DFT results

Ba3RhSe5 (C2/m) / r2SCAN meta-GGA / total spin moment per formula unit 0.00 μB
Ag3PF6 (P-31m) / r²SCAN+rVV10 / total spin moment per formula unit 0.00 μB